DFT results

Task: estimate the PET-OMat-S (machine-learned potential) result for orthorhombic YAu<sub>3</sub> (Pmmn).
Answer: Voigt–Reuss–Hill shear modulus 27.86 GPa, Young's modulus E in the Hill approximation 76.53 GPa, Hill-averaged Poisson ratio 0.373, speed of sound (longitudinal, polycrystalline) 3.141 km s⁻¹, polycrystalline shear wave velocity 1.412 km s⁻¹ and elastic Debye temperature θ<sub>D</sub> 174.1 K

Task: estimate the r2SCAN+SOC result for a neutral Au interstitial in Sr3Au4Al2 (C2/m) (27-atom cell).
Answer: mean density of states in a window of roughly ±0.4 eV centred on E<sub>F</sub> 0.465 states/eV per atom

Task: estimate the HSE06 result for rhombohedral Cs<sub>2</sub>PbGe (R3).
Answer: calculated smallest direct gap 1.49 eV

Task: estimate the r2SCAN with HSE06 band edges result for a F atom occupying an O lattice site (FO) in triclinic Ba<sub>10</sub>Bi<sub>7</sub>Sb<sub>3</sub>O<sub>30</sub> (P-1) (2i site, fractional coordinates 0.37, 0.57, 0.12, growth regime where this defect forms most readily) (remark: further charges may be stable).
Answer: charge-state -1 formation energy (E<sub>F</sub> at the VB maximum) 2.05 eV